{"compound": "stannite CdCu2S4Sn", "space_group": "I-42m", "system": "Cd 3d core-level photoemission, reference: cadmium, in space group 194", "method": "r2SCAN", "binding energy from the valence band top [eV]": 405.14, "binding energy shift [eV]": -0.06, "initial state part of the shift [eV]": -0.94, "screening part of the shift [eV]": 0.88}
{"compound": "CsGdNiO3", "space_group": "Cmcm", "method": "HSE06", "theoretical least direct gap [eV]": 3.55}
{"compound": "Co2Ni3Pt3Al4", "space_group": "Pm", "system": "1 + 1 superlattice", "method": "r2SCAN", "density of states within about 0.4 eV of the Fermi level [states/eV per atom]": 0.584, "spin polarisation near the Fermi level [%]": -29.33, "largest spin moment on one atom [μB]": 1.709}
{"compound": "La2N", "space_group": "P4/mmm", "method": "PBEsol", "phonon-limited resistivity at 300 K [μΩ cm]": 36.2}
{"compound": "Ir3NiSb12", "space_group": "R-3", "system": "double counting: fixed, bands: r2scan, kelvin: 600", "method": "r2SCAN+DMFT at 600 K with a fixed double counting", "magnetic ions' share of the states at the poorer edge of the gap by DMFT, taken as 0 if there is no gap or a wide band sets it [%]": 0.00}
{"compound": "CdGeILa", "space_group": "R-3m", "method": "r2SCAN+D3(BJ)", "density [g/cm³]": 5.965, "mean distance to the nearest neighbour [Å]": 2.957, "lattice constant a [Å]": 4.495, "lattice constant c [Å]": 43.04, "mean distance from the Cd site to its 4 nearest neighbours [Å]": 2.769}
{"compound": "Ag15AlIn4", "space_group": "P4/mmm", "method": "r2SCAN", "colour CIELAB (L*)": 93, "colour CIELAB (a*)": -3, "colour CIELAB (b*)": 10, "colour CIELAB (C*)": 10}
{"compound": "Sr2YTcO6", "space_group": "P21/c", "method": "r2SCAN", "magnetic moment [μB per atom]": 0.20}
{"compound": "CHO", "space_group": "P-1", "method": "r2SCAN+rVV10", "energy above hull [meV/atom]": 108, "cohesive energy [eV/atom]": 5.07, "density [g/cm³]": 1.80}
{"compound": "RbSe4Ta2", "space_group": "C2/m", "method": "r2SCAN+rVV10", "volume [Å³ per atom]": 26.1}
{"compound": "CoFe12Ge3", "space_group": "Pm-3m", "method": "r2SCAN", "colour CIELAB (L*)": 80, "colour CIELAB (a*)": -2, "colour CIELAB (b*)": 2, "colour CIELAB (C*)": 2}
{"compound": "Mg5S4Se", "space_group": "I4/mmm", "system": "at 600 K", "method": "r2SCAN", "lattice thermal conductivity (a) [W/(m K)]": 4.0, "lattice thermal conductivity (b) [W/(m K)]": 4.0, "lattice thermal conductivity (c) [W/(m K)]": 3.0}
{"compound": "AuCdCuSiTe4", "space_group": "I-4", "system": "temperature: 300, bands: hse06, doping: 19", "method": "Boltzmann transport with scattering in proportion to the density of states (r2SCAN's bands fitted to HSE06's, with spin-orbit coupling)", "Seebeck coefficient with 10¹⁹ electrons per cm³ at 300 K, with scattering in proportion to the density of states [μV/K]": -15, "Seebeck coefficient with 10¹⁹ holes per cm³ at 300 K, with scattering in proportion to the density of states [μV/K]": 110}
{"compound": "GaMg5Sn6", "space_group": "Cmmm", "method": "r2SCAN", "permittivity at 633 nm (ε1)": -23, "permittivity at 633 nm (ε2)": 24}
{"compound": "F3SSr3", "space_group": "R-3", "method": "r2SCAN", "shear modulus [GPa]": 30.0, "Young's modulus [GPa]": 75.5, "Poisson ratio": 0.26, "density [g/cm³]": 3.79, "hydrostatic bulk modulus [GPa]": 51.6, "universal anisotropy index": 0.04}
{"compound": "CN4Si2", "space_group": "Aea2", "system": "As_Si defect", "method": "DD-RSH-CAM", "transition level above valence band (+1/-1) [eV]": 3.76, "transition level below conduction band (+1/-1) [eV]": 3.70}